- Si2CGe (I-42d): LDA unit cell volume 230.9 Å³, number of formula units Z 4
- LiTa2Se4 (Pmma): r²SCAN unit cell volume 285.9 Å³, number of atoms in the cell 14
- Al2Ga2Te3Se3 (P1): PET-OMat-S (machine-learned potential) unit cell volume 292.3 Å³, number of formula units Z 1
- PdAg8 (I4/mmm): r²SCAN unit cell volume (18 atoms) 306.1 Å³, volume per atom 17.00 Å³